Q: What does r²SCAN give for Sr2CaAlO4F (space group Fmmm)?
A: The density is 4.48 g/cm³, the energy above competing phases is 15 meV/atom and the cohesive energy is 5.77 eV/atom.

Task: estimate the r2SCAN+rVV10 result for Te68Si32 glass (remark: a learned potential made the glass).
Answer: density 4.453 g/cm³, Young's modulus 18.204 GPa, mean coordination 2.653, mean bond length 2.550 Å and formation energy 0.023 eV/atom